Computed values

* crystalline CrPd/a-HfO2 gate stack, interfacial oxygen 7 nm⁻²: r²SCAN (remark: a learned potential made the glass; this method failed its lab check) effective work function 5.248 eV
* Ag5BF8 (space group I-4, no. 82): r²SCAN mean electron effective mass 0.53 electron masses
* F6GaRh (space group R-3, no. 148): N12 mean electron effective mass 2.97 electron masses
* C2Cr2Y (space group Fddd, no. 70): r2SCAN with spin–orbit coupling magnetic anisotropy constant 0.17 MJ/m³
* AlOSc2Ti (space group P4/mmm, no. 123): GGA-PBEsol lowest optical phonon at the zone centre (negative if imaginary) 191.2 cm⁻¹
* TaFeP (space group Pnma): r²SCAN unscreened plasma energy of free electrons 1.88 eV, least unscreened plasma energy over polarisations 1.62 eV, lowest plasmon 23.77 eV, sunlight absorbed by an opaque piece 44 %, daylight through a 10 nm film 17 %, width of hyperbolic range 0.00 eV
* Al2GaO7P (space group Cm, no. 8): LDA volume 10 Å³ per atom
* Zn4In2O7 (space group P63/mmc): r²SCAN electronic permittivity 4.46, ionic permittivity 8.80, refractive index 2.11, birefringence 0.019, reflectance below the gap 0.128, electronic polarisability 21.0 Å³ per formula unit
* Li13Mn4(PO4)3P4 (space group I-42m): HSE largest atomic moment 4.22 μB, magnetisation 0.00 T, lead of parallel spins over the best other order -336 meV per magnetic atom
* Ba2CeO6Pb (space group R-3, no. 148): HSE calculated least direct gap 3.73 eV
* KO6Zr3 (space group Cm, no. 8): SCAN density of states within about 0.2 eV of the Fermi level 0.461 states/eV per atom
* Al3Nb2Rh (space group P63/mmc, no. 194): MS0 (remark: doubtful: it includes the strain energy of another functional's geometry) formation energy -0.7 eV per atom